Calculated properties

formula; space group; method; remark; result
CuLiO2; R-3m, rhombohedral; PBEsol; -; "conventional cell volume (hexagonal axes) 103.0 Å³; number of formula units Z 3"
Cu2TlCsCl4; I222, orthorhombic; HSE06; -; "unit-cell volume 528.4 Å³; number of atoms in the cell 16"
Sc2AlIn5; I4/mmm; PET-OMAD-S (machine-learned potential); -; cell volume (16 atoms) 337.4 Å³
NbCrBa2S5O; I4mm, tetragonal; r²SCAN; not the ground state; conventional cell volume (20 atoms) 421.1 Å³